DFT results

DFT-r2SCAN predicts that Ca2In4Sn3 [C2/m] has a width of the hyperbolic frequency range of 0.00 eV and an average interband ε₂ between 800 and 2500 nm of 66.

PET-MAD-S 1.6 (machine-learned potential) predicts that MgZrZn2 [P4/mmm] has a G_Hill of 34.67 GPa, a modulus of elasticity (Hill average) of 90.06 GPa, a C11 of 103.3 GPa, a C12 of 64.76 GPa, a C13 of 62.66 GPa and a C33 of 87.70 GPa.

DFT-r2SCAN gives Zr10Zn3Bi3 [P-62m] a formation energy from the elements of -0.34 eV/atom.

r2SCAN+rVV10 predicts that PbBi3Sb6 [R3m] has a degree of current spin polarization (negative when minority-spin dominated) of 0.00 %, a r.m.s. velocity on the Fermi surface of 6.64 10⁵ m/s, an ωp,min over all directions of 2.79 eV, an electron mean free path–resistivity product λρ_0 of 31.3 10⁻¹⁶ Ω m², a resistivity × electron MFP, best axis of 27.5 10⁻¹⁶ Ω m² and a resistivity times electron mean free path along the axis where the product is largest of 43.3 10⁻¹⁶ Ω m².

DFT-PBEsol predicts that CdTiN2 [R-3m] has a frequency of the lowest Γ-point optical mode (negative values denote imaginary frequencies) of -166.2 1/cm.

DFT-r2SCAN gives the 119Sn Mössbauer spectrum of TiSnS2 [R-3m] a δ(Sn) relative to CaSnO3 or SnO2 of 3.08 mm/s, a QS(Sn) of -1.29 mm/s, a tin electric field gradient (Vzz) of 15.5 ×10²¹ V/m² and an electric field gradient asymmetry η at the tin nucleus of 0.00.

DFT-r2SCAN gives LiLa2FeO6 [R-3] (-1% (11-20) biaxial strain) (remark: not the ground state) a maximum local spin moment of 2.449 μ_B, a strain-induced change in total energy of 1.802 meV atom⁻¹ and a mean in-plane normal stress in the tension-positive convention of -2.658 GPa.

DFT-r2SCAN predicts that ScNi2Ga2 [I4/mmm] has a scandium electric field gradient (Vzz) of 1.22 ×10²¹ V/m², an electric field gradient asymmetry η at the scandium nucleus of 0.00, a Sc NQCC (absolute value) of 6.51 MHz and a highest zero-field quadrupole resonance frequency of the Sc nuclei of 1.40 MHz.